Simulation summary

MgZn₂In₂O₆ (R3m, No. 160) | optB88-vdW | unit cell volume (hexagonal axes): 437.2 Å³ | number of atoms in the cell: 33 | volume per atom: 13.25 Å³
ScPd₄InGa₂ (P4/mmm, No. 123) | r²SCAN | unit cell volume (Z = 1): 127.9 Å³ | volume per atom: 15.99 Å³
LiYPd₂As₂ (P-3m1, No. 164) | r²SCAN | unit cell volume: 104.1 Å³ | number of formula units Z: 1 | volume per atom: 17.35 Å³
CaNiGa₃ (I4mm, No. 107) | r²SCAN | unit cell volume: 179.0 Å³ | number of formula units Z: 2
CdGaAsS (R3m) | HSE06 | unit cell volume (hexagonal axes, 12 atoms): 288.7 Å³
Hf₂TaMoSi₄ (Pmm2, No. 25) | r²SCAN (remark: doubtful: it relaxed to a cell whose proportions differ from the given one's by over 8%) | unit cell volume (Z = 1): 131.7 Å³
γ'-MoC | optB88-vdW | unit cell volume (8 atoms): 84.64 Å³
Ge₂ZrTiO₆ (P4/mmm, No. 123) | PBE | unit cell volume: 129.1 Å³ | number of formula units Z: 1 | volume per atom: 12.91 Å³
EuCo2Si2 (I4/mmm) | HSE12 | unit cell volume (10 atoms): 156.9 Å³
C₁₄H₈F₆N₂ (P2₁/c, No. 14) | r²SCAN+rVV10 | unit cell volume: 605.4 Å³ | number of formula units Z: 2 | volume per atom: 10.09 Å³
Fe₃PtNi₂ (P4/mmm, No. 123) | r²SCAN | unit cell volume: 73.06 Å³ | number of atoms in the cell: 6 | volume per atom: 12.18 Å³
Ti4CuTe8 (F-43m) | SevenNet-l3i5 (machine-learned potential) | unit cell volume (52 atoms): 1411 Å³ | volume per atom: 27.14 Å³
Zr₂Sn (P4/nmm, No. 129) | MACE-MPA-0 (machine-learned potential) | unit cell volume (Z = 2): 138.8 Å³
Cs2RbPd3In5 (P-6m2) | r²SCAN+rVV10 | unit cell volume (Z = 1): 454.7 Å³
InScN2 (P-3m1) | r²SCAN+rVV10 | unit cell volume: 112.4 Å³ | number of formula units Z: 2
Nb₃Au₂ (I4/mmm, No. 139) | MS-B86bl | unit cell volume: 174.4 Å³ | number of formula units Z: 2
IrSnTe₄ (P2/m, No. 10) | rVV10 | unit cell volume: 173.5 Å³ | number of atoms in the cell: 6
Bi₂Mo₂O₇ (Fd-3m, No. 227) | r²SCAN | unit cell volume (Z = 8): 1157 Å³
Na2Mn(SO4)F2 (P21/m) | r²SCAN | unit cell volume: 270.2 Å³ | number of formula units Z: 2
ScNaF₄ (R-3m, No. 166) | PBE | unit cell volume (hexagonal axes, Z = 3): 228.0 Å³ | volume per atom: 12.67 Å³
Cu2Ge3Se5 (R-3m) | PBEsol | unit cell volume (hexagonal axes, 30 atoms): 562.8 Å³ | volume per atom: 18.76 Å³
Li₂H₂SO₅ (P2₁, No. 4) | r²SCAN+D4 | unit cell volume: 198.0 Å³ | number of atoms in the cell: 20 | volume per atom: 9.902 Å³
B₃AlP₂As₂ (Cm, No. 8) | PBEsol | unit cell volume: 233.4 Å³ | number of atoms in the cell: 16
Hf₂NiCu₃In₂ (P3m1, No. 156) | r²SCAN | unit cell volume (Z = 1): 129.8 Å³
Cu4Zr2Se5S (Cm) | PBEsol | unit cell volume: 472.6 Å³ | number of atoms in the cell: 24
double perovskite Ba₂ScSbO₆ | r²SCAN+D3(BJ) | unit cell volume (Z = 4): 550.3 Å³
HgHf2TiS6 (R-3) | r²SCAN+rVV10 | unit cell volume (hexagonal axes, 30 atoms): 839.7 Å³
Hf8N9 (R-3m) | r²SCAN | unit cell volume (hexagonal axes): 608.9 Å³ | number of atoms in the cell: 51
VO₂ (Cc, No. 9) | r²SCAN+U | unit cell volume: 408.2 Å³ | number of atoms in the cell: 36 | volume per atom: 11.34 Å³
ordered YbSe₀.₂₅S₀.₇₅ (Pm-3m, No. 221) | PET-OMat-S (machine-learned potential) | unit cell volume: 163.1 Å³ | number of atoms in the cell: 8
Cs₃RbAg₂P₂ (Pm, No. 6) | r²SCAN+rVV10 | unit cell volume: 264.0 Å³ | number of formula units Z: 1 | volume per atom: 33.00 Å³
Na₂ZrSnS₄ (P2/m, No. 10) | r²SCAN | unit cell volume (Z = 1): 176.2 Å³